Simulation summary

[r2SCAN+rVV10] As2O5(100) (P2_12_12_1)/Ga2O3(100) (C2/m): work of separation = 0.597 J/m², shortest distance across = 1.47 Å, interface dipole = 1.26 eV
[r2SCAN+rVV10] Na(100) (Im-3m)/Pd2Si(11-21) (P-62m), lattice match 2: work of separation = 1.40 J/m², shortest distance across = 2.80 Å, contact potential = -2.42 eV
[r2SCAN+rVV10] Fm-3m Au(111) on P63/mmc Lu(0001), fit 2: work of separation = 4.01 J/m², shortest distance across = 2.73 Å, contact potential = 1.50 eV
[r2SCAN+rVV10] Bi2SiO5(100) (Cmc2_1)/SrTiO3(100) (Pm-3m), lattice match 2: work of separation = 1.77 J/m², shortest distance across = 1.94 Å
[r2SCAN+rVV10] Al4C3(0001) (R-3m)/CaO(100) (Fm-3m): work of separation = 0.747 J/m², shortest distance across = 1.96 Å, interface dipole = 1.34 eV
[r2SCAN+rVV10] Zr5Ge3(0001) (P6_3/mcm)/TaB2(0001) (P6/mmm): work of separation = 4.18 J/m², shortest distance across = 2.70 Å, contact potential = -0.85 eV
[r2SCAN+rVV10] BaO(100) (Fm-3m)/V2MoO8(100) (Cmm2): work of separation = 2.21 J/m², shortest distance across = 1.84 Å, interface dipole = -3.64 eV
[r2SCAN+rVV10] KLaTe2(0001) (R-3m)/BaTiO3(100) (Amm2): work of separation = 0.511 J/m², shortest distance across = 2.56 Å, interface dipole = -1.73 eV
[r2SCAN+rVV10] ScN(100) (Fm-3m)/Cd2GeAs4(001) (Pnma): work of separation = 0.546 J/m², shortest distance across = 2.40 Å, interface dipole = -1.12 eV
[r2SCAN+rVV10] Fm-3m Pt(100) on P4/nmm ThOS(001) (remark: this method failed a lab check: work of separation): work of separation = 2.36 J/m²
[r2SCAN+rVV10] La2SiO5(100) covered by Os(0001) (remark: this method failed a lab check: a work of adhesion's change between two substrates): work of separation = 0.970 J/m², work of adhesion (at most twice the metal's surface energy) = 0.973 J/m², contact angle = 137 degrees
[r2SCAN+rVV10] GaS(0001) (P6_3/mmc)/InSb(111)A (F-43m): work of separation = 0.25 J/m², shortest distance across = 3.43 Å